Calculated properties

- Mg<sub>2</sub>TeS (P3m1, No. 156), fluorine at the sulfur position (F<sub>S</sub>): r2SCAN+rVV10 with HSE06 band edges emission linewidth at 300 K for hole capture by the 0 charge state 0.57 eV